DFT results

| Compound | Space group | Method | Magnetic moment [μB/formula unit] |
|---|---|---|---|
| CaY$_{3}$Pt$_{2}$ | Pmc2$_{1}$ | r2SCAN+rVV10 | 0.00 |